Computed values

crystal	symmetry	functional	result
Ti5Mo4Fe	P4/mmm	PET-OMat-S (machine-learned potential)	cell volume V (10 atoms) 152.6 Å³; volume per atom 15.26 Å³
CuLi2PO4	P3221	HSE	cell volume V 262.1 Å³; number of atoms in the cell 24